Crystal & Space group & Theory & Result \\
\hline
Ag3Rh3Ir6Al4 & Cm & DFT-PBEsol & volume of the unit cell 459.3 Å³; number of atoms in the cell 32 \\
RhGeAs & Pmn21 & DFT-r2SCAN & volume of the conventional unit cell 101.5 Å³; number of atoms in the cell 6; volume per atom 16.91 Å³ \\
Ir3Rh3Pt & R-3 & DFT-PBEsol & volume of the conventional unit cell (hexagonal axes) 585.5 Å³; number of formula units Z 6; volume per atom 13.94 Å³ \\
tetragonal magnesium mercury sulfide (MgHg$_4$S$_5$) & #119 & r2SCAN+rVV10 & unit cell volume 498.6 Å³; number of atoms in the cell 20 \\